trigonal Ca10(PO4)6S [P-3] / DFT-r2SCAN / stiffness coefficient c15: -0.4 GPa
hexagonal Mg3RuRh2Ga3 [P-62m] / DFT-r2SCAN / stiffness coefficient c11: 208 GPa / stiffness coefficient c12: 109 GPa / stiffness coefficient c13: 80.9 GPa / stiffness coefficient c33: 151 GPa / stiffness coefficient c44: 46.4 GPa
triclinic C23H32O6 [P1] / r2SCAN+rVV10 / stiffness coefficient c44: 12.7 GPa / stiffness coefficient c55: 5.7 GPa / stiffness coefficient c66: 4.3 GPa / stiffness coefficient c14: 0.0 GPa / stiffness coefficient c15: -4.2 GPa / stiffness coefficient c16: 1.4 GPa
Dy3Ni13B2 [P6/mmm] / DFT-r2SCAN / stiffness coefficient c11: 280 GPa / stiffness coefficient c12: 112 GPa / stiffness coefficient c13: 112 GPa / stiffness coefficient c33: 326 GPa / stiffness coefficient c44: 77.2 GPa
C12H28O4P2PtS4 [P-1] / r2SCAN+rVV10 / stiffness coefficient c45: 0.0 GPa / stiffness coefficient c46: 0.9 GPa / stiffness coefficient c56: -0.3 GPa
monoclinic La5As4Te [C2/m] / r2SCAN+rVV10 / stiffness coefficient c11: 111 GPa / stiffness coefficient c12: 57.1 GPa / stiffness coefficient c13: 41.4 GPa / stiffness coefficient c22: 122 GPa / stiffness coefficient c23: 29.9 GPa / stiffness coefficient c33: 138 GPa
alpha-Ho2Si2O7 / DFT-r2SCAN / stiffness coefficient c45: 11.8 GPa / stiffness coefficient c46: 8.1 GPa / stiffness coefficient c56: -5.0 GPa
triclinic Li8Nb2O9 [P-1] / DFT-r2SCAN / stiffness coefficient c24: 2.4 GPa / stiffness coefficient c25: 2.5 GPa / stiffness coefficient c26: -1.0 GPa / stiffness coefficient c34: -1.8 GPa / stiffness coefficient c35: -1.3 GPa / stiffness coefficient c36: -0.7 GPa
rhombohedral Sr6CdSn(BO3)6 [R-3] / DFT-r2SCAN / stiffness coefficient c15: 11.2 GPa
monoclinic BaNb2N4 [Cc] / DFT-r2SCAN / stiffness coefficient c11: 80.2 GPa / stiffness coefficient c12: 35.7 GPa / stiffness coefficient c13: 54.2 GPa / stiffness coefficient c22: 40.3 GPa / stiffness coefficient c23: 17.8 GPa / stiffness coefficient c33: 56.8 GPa
MgCuGa [Imma] / DFT-r2SCAN / stiffness coefficient c11: 177 GPa / stiffness coefficient c12: 40.2 GPa / stiffness coefficient c13: 61.8 GPa / stiffness coefficient c22: 146 GPa / stiffness coefficient c23: 60.6 GPa / stiffness coefficient c33: 154 GPa
triclinic CaZrGeO5 [P-1] / DFT-r2SCAN / stiffness coefficient c44: 68.0 GPa / stiffness coefficient c55: 63.9 GPa / stiffness coefficient c66: 62.7 GPa / stiffness coefficient c14: -2.6 GPa / stiffness coefficient c15: 29.6 GPa / stiffness coefficient c16: -34.6 GPa
tetragonal Ag2AuSiTe4 [I-42m] / r2SCAN+rVV10 / stiffness coefficient c11: 61.7 GPa / stiffness coefficient c12: 48.9 GPa / stiffness coefficient c13: 51.1 GPa / stiffness coefficient c33: 64.4 GPa / stiffness coefficient c44: 16.2 GPa / stiffness coefficient c66: 18.9 GPa
trigonal Ni2IrZn6 [P-3m1] / DFT-r2SCAN (remark: elastically unstable) / stiffness coefficient c11: 248 GPa / stiffness coefficient c12: 122 GPa / stiffness coefficient c13: 83.9 GPa / stiffness coefficient c33: 249 GPa / stiffness coefficient c44: 21.9 GPa / stiffness coefficient c14: 54.2 GPa
triclinic Nb3S5 [P1] / DFT-r2SCAN / stiffness coefficient c44: 67.0 GPa / stiffness coefficient c55: 63.2 GPa / stiffness coefficient c66: 65.6 GPa / stiffness coefficient c14: -0.5 GPa / stiffness coefficient c15: 14.7 GPa / stiffness coefficient c16: -11.1 GPa
triclinic C12H8CdN8S2 [P-1] / r2SCAN+rVV10 / stiffness coefficient c45: 9.8 GPa / stiffness coefficient c46: -11.7 GPa / stiffness coefficient c56: -10.9 GPa
trigonal Ti6Al2N [P-3m1] / DFT-r2SCAN / stiffness coefficient c11: 228 GPa / stiffness coefficient c12: 110 GPa / stiffness coefficient c13: 66.8 GPa / stiffness coefficient c33: 282 GPa / stiffness coefficient c44: 80.6 GPa / stiffness coefficient c14: -14.2 GPa
orthorhombic TiBi2 [Fddd] / DFT-r2SCAN / stiffness coefficient c44: 33.5 GPa / stiffness coefficient c55: 55.1 GPa / stiffness coefficient c66: 32.1 GPa
Zr(NH3)F4 [P-1] / r2SCAN+rVV10 / stiffness coefficient c24: 3.1 GPa / stiffness coefficient c25: -4.3 GPa / stiffness coefficient c26: -13.9 GPa / stiffness coefficient c34: -2.6 GPa / stiffness coefficient c35: -4.2 GPa / stiffness coefficient c36: 5.0 GPa
monoclinic ScNbO4 [C2/c] / DFT-r2SCAN / stiffness coefficient c44: 24.9 GPa / stiffness coefficient c55: 115 GPa / stiffness coefficient c66: 42.7 GPa / stiffness coefficient c15: 10.3 GPa / stiffness coefficient c25: -13.1 GPa / stiffness coefficient c35: -23.0 GPa
tetragonal Hf2IrSi2 [P4/mbm] / DFT-r2SCAN / stiffness coefficient c11: 372 GPa / stiffness coefficient c12: 139 GPa / stiffness coefficient c13: 125 GPa / stiffness coefficient c33: 282 GPa / stiffness coefficient c44: 129 GPa / stiffness coefficient c66: 141 GPa
tetragonal Mg2HfSn [P4/mmm] / DFT-r2SCAN / stiffness coefficient c11: 139 GPa / stiffness coefficient c12: 60.9 GPa / stiffness coefficient c13: 39.3 GPa / stiffness coefficient c33: 132 GPa / stiffness coefficient c44: 55.6 GPa / stiffness coefficient c66: 60.1 GPa
triclinic C28H32CdN2O4P2S4 [P-1] / r2SCAN+rVV10 / stiffness coefficient c45: -1.2 GPa / stiffness coefficient c46: -0.2 GPa / stiffness coefficient c56: -1.1 GPa
koettigite (Zn3(AsO4)2·8H2O) / r2SCAN+rVV10 / stiffness coefficient c11: 101 GPa / stiffness coefficient c12: 22.8 GPa / stiffness coefficient c13: 53.1 GPa / stiffness coefficient c22: 62.1 GPa / stiffness coefficient c23: 27.6 GPa / stiffness coefficient c33: 118 GPa